Simulation summary

- RuSeS [P213, No. 198]: r2SCAN meta-GGA Frohlich constant for electrons 0.139, electron polaron binding energy 5.7 meV, electron effective mass including polaronic renormalisation 0.36 m0, Fröhlich polaron coupling constant for holes 0.299, hole polaron stabilization energy 12 meV, polaron mass for holes 1.6 m0
- CaPd2PtB [P4mm, No. 99]: r2SCAN meta-GGA electric field gradient Vzz at Ca 1.06 ×10²¹ V/m², EFG asymmetry parameter η at the Ca site 0.00, Ca quadrupolar coupling constant CQ (absolute value) 1.04 MHz, highest NQR transition frequency for Ca 0.223 MHz, electric field gradient Vzz at Pd -5.32 ×10²¹ V/m², EFG asymmetry parameter η at the Pd site 0.83
- Na6ZnTe4 [P63mc]: r²SCAN+rVV10 average volume of sodium atoms by Bader partitioning 10.8 Å^3, average volume of zinc atoms by Bader partitioning 16.2 Å^3, average volume of tellurium atoms by Bader partitioning 59.0 Å^3
- SrLaIn2 [Pmmm, No. 47]: r2SCAN meta-GGA smallest indium–indium separation d_min 3.38 Å, shortest La–In bond length 3.42 Å, shortest Sr–In bond length 3.60 Å
- TaFeCo4 [P3m1, No. 156]: r2SCAN meta-GGA largest local moment 3.12 Bohr magnetons, magnetic polarization J 1.44 T, absolute value of the spin polarization at EF 4 %, energy change from FM to the most stable non-FM ordering 10 meV per magnetic atom
- Sr2ZnGa3 [Cm, No. 8]: r2SCAN meta-GGA elastic tensor component C44 40.8 GPa, elastic tensor component C55 25.5 GPa, elastic tensor component C66 43.4 GPa, elastic tensor component C15 -4.7 GPa, elastic tensor component C25 7.5 GPa, elastic tensor component C35 -6.8 GPa
- MgCu2Al [C2/m]: optPBE-vdW density of electronic states g(E) within roughly 0.4 eV on either side of the Fermi level 0.256 states/eV per atom
- Ca3Al2Si3O12 [Ia-3d, No. 230], praseodymium substituting for calcium: r²SCAN with HSE06 band edges (remark: 4f levels left out) trap level Et − Ev (+/0) 5.80 eV, trap depth Ec − Et (+/0) 1.26 eV, trap level Et − Ev (0/-) 6.98 eV, trap depth Ec − Et (0/-) 0.09 eV
- Cs2PuI5Cl [I4mm]: r²SCAN+rVV10 energy above hull (E_hull) 20 meV/atom, atomisation energy per atom 3.14 eV atom⁻¹, crystallographic density Dx 5.00 g/cm^3, formation energy per atom including spin-orbit coupling -1.604 eV atom⁻¹
- Ra2In2O5 [Ima2, No. 46], interstitial indium, Δμ at the growth limit of lowest defect ΔHf: r²SCAN with HSE06 band edges (remark: further charges may be stable) ΔEf(q = +3) with the Fermi energy at the VBM -2.38 eV
- CoNi [P-3m1, No. 164]: r2SCAN meta-GGA shear elastic modulus 107 GPa, Young's modulus E 276 GPa [measured: CoNi (fcc, Fm-3m): shear modulus 69.6 GPa, Young's modulus 183.4 GPa (tensile test)]
- Li6VCl8 Suzuki phase: r²SCAN+U total magnetic moment per atom 0.0 μB per atom
- SrPdAu4In [I-4m2]: r2SCAN meta-GGA average interband ε₂ between 800 and 2500 nm 37
- Zr4Pt2N [Fd-3m, No. 227]: r2SCAN meta-GGA Zr 4d projected DOS at the Fermi level (states/eV per Zr atom) 0.25, Pt 5d projected DOS at the Fermi level (states/eV per Pt atom) 0.082, N 2p projected DOS at the Fermi level (states/eV per N atom) 0.011
- Sc4MgZn5 [P4/mmm, No. 123], spin-orbit: if heavy: r²SCAN with the coupling to phonons linear specific heat coefficient γel (r2SCAN, incl. any SOC correction) 19.74 mJ/(mol K²)
- barium ditelluride [I4/mcm, No. 140], hole self-trapping: r²SCAN+rVV10 (remark: no self-trapped carrier was found) trapping energy 0.00 eV